{"compound": "(101̄1)-oriented Eu₃Cu₂Zn₂P₄ surface", "space_group": "P3̄m1", "system": "Eu (out of EuP) termination above Cu, P (out of EuP) and P", "method": "r²SCAN", "surface energy [J/m2]": 1.02}
{"compound": "crystalline MoSc–a-Al₂O₃ interface", "method": "r2SCAN with HSE06 band edges", "remark": "a learned potential made the glass; doubtful", "hole barrier [eV]": 4.989}
{"compound": "(100)-oriented CoPt₂Ni surface", "space_group": "I4/mmm", "system": "5.7 Å film", "method": "r2SCAN+rVV10", "density of states within about 0.2 eV of the Fermi level [states/eV per atom]": 0.745, "spin polarisation near the Fermi level [%]": -58.46, "largest spin moment on one atom [μB]": 2.300}
{"compound": "protactinium tetrabromide", "space_group": "I4₁/amd", "method": "r2SCAN+rVV10", "electron density of states mass [m_e]": 12, "effective density of conduction states at 300 K [per cm³]": 1e+21, "distance to the next conduction band of its spin [eV]": 0.05, "hole density of states mass [m_e]": 25, "effective density of valence states at 300 K [per cm³]": 3.2e+21, "distance to the next valence band of its spin [eV]": 1.42}
{"compound": "ReB3", "space_group": "R-3m", "method": "r²SCAN", "bulk modulus [GPa]": 292}
{"compound": "PtCo₄Pd", "space_group": "P3m1", "system": "on the lattice of FeCo4Pd", "method": "PBEsol+DMFT", "largest lasting moment of a d shell in the paramagnet [μB]": 1.014, "largest instantaneous moment of a d shell [μB]": 1.689, "mass enhancement of the quasiparticles": 2.226}
{"compound": "strontium tantalum oxynitride", "space_group": "Pmn2₁", "method": "r²SCAN", "electron mass (along a) [m_e]": 0.46, "electron mass (along b) [m_e]": 0.54, "electron mass (along c) [m_e]": 0.77}
{"compound": "TiNb2Zn", "space_group": "P4/mmm", "method": "r²SCAN", "volume [Å³/atom]": 16.6}